| Crystal | Symmetry | Method | Remark | Result |
|---|---|---|---|---|
| CaZn4 | I4/mmm | PET-MAD-S 1.6 (machine-learned potential) | doubtful: it relaxed to a cell whose proportions differ from the given one's by over 8% | volume of the unit cell (Z = 2) 184.0 Å³ |
| GaAlP2 | R3m | r2SCAN meta-GGA | - | volume of the unit cell (hexagonal axes) 245.0 Å³; number of formula units Z 3 |
| cubic Laves phase ZrW2 | - | DFT (PBEsol) | - | volume of the unit cell (Z = 8) 436.1 Å³ |
| Ag1 Cl4 F2 Fr1 Sn1 | C2, #5 | r2SCAN+SOC | - | volume of the unit cell 526.9 Å³; number of formula units Z 2 |
| N1 Ti1 | - | DFT (PBEsol) | - | volume of the unit cell 74.33 Å³; number of atoms in the cell 8; volume per atom 9.292 Å³ |
| La1 Li3 P2 | P-3m1, #164 | HSE06 hybrid DFT | - | volume of the unit cell 105.7 Å³; number of atoms in the cell 6; volume per atom 17.62 Å³ |
| F1 H2 K3 | I4/mmm, #139 | r2SCAN+D4 | - | volume of the unit cell 248.2 Å³; number of atoms in the cell 12 |
| Cd2SSe | R3m | PET-OMat-S (machine-learned potential) | - | volume of the unit cell (hexagonal axes, 12 atoms) 335.8 Å³; volume per atom 27.98 Å³ |
| GeSi2 | P-1 | PET-OMat-S (machine-learned potential) | - | volume of the unit cell (6 atoms) 128.3 Å³ |
| As1 O4 Ta1 | Cc, #9 | r2SCAN meta-GGA | - | volume of the unit cell (Z = 4) 320.9 Å³ |
| In2 N1 V2 | R-3m, #166 | r2SCAN+SOC | - | volume of the unit cell (hexagonal axes, 15 atoms) 235.7 Å³ |
| Au5 Ca1 La4 | P4/mmm, #123 | PET-OMAD-S (machine-learned potential) | - | volume of the unit cell 253.6 Å³; number of formula units Z 1; volume per atom 25.36 Å³ |
| wurtzite-kesterite Ag2ZnSiS4 | - | r2SCAN+rVV10 | - | volume of the unit cell (Z = 2) 328.5 Å³; volume per atom 20.53 Å³ |
| ordered Cd0.25Zn0.75Se | P-4m2, #115 | DFT-LDA | - | volume of the unit cell 184.1 Å³; number of atoms in the cell 8 |
| Ge1 N4 Si1 Sn1 | P21/m, #11 | SevenNet-l3i5 (machine-learned potential) | - | volume of the unit cell 188.0 Å³; number of atoms in the cell 14; volume per atom 13.43 Å³ |
| Cl5 Sn1 Tl1 Zn1 | C2/c, #15 | r2SCAN+rVV10 | - | volume of the unit cell (32 atoms) 942.4 Å³ |
| Cl4 Na2 Zn1 | Cmmm, #65 | DFT-LDA | - | volume of the unit cell (14 atoms) 304.0 Å³ |
| Ca3 Pt6 Sc2 Y1 | C2, #5 | SevenNet-l3i5 (machine-learned potential) | - | volume of the unit cell (24 atoms) 516.9 Å³ |
| Br4 Sn1 | I4/mmm, #139 | MACE-MPA-0+D3(BJ) (machine-learned potential) | - | volume of the unit cell 316.3 Å³; number of formula units Z 2; volume per atom 31.63 Å³ |
| Al6 Au12 La1 | R-3m, #166 | r2SCAN meta-GGA | - | volume of the unit cell (hexagonal axes) 1062 Å³; number of atoms in the cell 57 |
| Ba2 Ga1 Zn1 | P21/m, #11 | r2SCAN meta-GGA | - | volume of the unit cell (Z = 2) 275.5 Å³; volume per atom 34.44 Å³ |
| Br1 Ca1 O1 | C2/m, #12 | HSE06+D3 | - | volume of the unit cell 264.3 Å³; number of formula units Z 4 |
| Nb3 Ru1 | Fm-3m, #225 | r2SCAN+SOC | - | volume of the unit cell 266.1 Å³; number of atoms in the cell 16 |
| Ag1 Rb3 Te1 | P63/m, #176 | SOGGA | - | volume of the unit cell 423.0 Å³; number of formula units Z 2; volume per atom 42.30 Å³ |